Calculated properties

| Formula | Space group | Method | Result |
|---|---|---|---|
| KCm2F8 | C2/m | r²SCAN | mean Bader charge (K) 0.92 e; mean Bader charge (Cm) 2.55 e; mean Bader charge (F) -0.75 e |
| Co3Ge2 | Cmcm | r²SCAN | mean Bader charge (Co) -0.01 e; mean Bader charge (Ge) 0.01 e |
| CaPd2Ga | R-3m | r²SCAN | mean Bader charge (Ca) 1.41 e; mean Bader charge (Pd) -0.83 e; mean Bader charge (Ga) 0.25 e |
| BaZnGa6 | P4/mmm | r²SCAN | mean Bader charge (Ba) 1.19 e; mean Bader charge (Zn) -0.15 e; mean Bader charge (Ga) -0.17 e |